Crystal & Symmetry & Case & Theory & Result \\
\hline
Y$_{2}$MnS$_{4}$ & Fd$\bar{3}$m, No. 227 & +2% strain applied along the [001] axis & DFT (PBEsol) & m$_{h}$* (harmonic average over directions) 0.423 m_0; largest atomic spin magnetic moment 4.229 μ_B; magnetocrystalline anisotropy energy E$_{MCA}$ (positive favors an easy axis) -0.001 meV per atom; K$_{MCA}$ (> 0 for an easy axis) -0.004 MJ/m³; orbital magnetic moment μ$_{L}$ of the most magnetic species 0.003 μ_B; strain energy 1.553 meV per atom \\
H-phase Ti$_{2}$AlC & - & - & HISS & cell volume per atom 13.5 Å^3/atom \\
Fe$_{2}$CrSe$_{4}$ & P$\bar{1}$, No. 2 & - & r2SCAN meta-GGA & second-order elastic constant C$_{24}$ -7.9 GPa; second-order elastic constant C$_{25}$ 2.9 GPa; second-order elastic constant C$_{26}$ -9.2 GPa; second-order elastic constant C$_{34}$ 0.2 GPa; second-order elastic constant C$_{35}$ 15.5 GPa; second-order elastic constant C$_{36}$ -0.3 GPa \\
La2RhPtGe4 & Amm2 & - & r2SCAN meta-GGA & N(E$_{F}$) with SOC 0.43 per eV per atom \\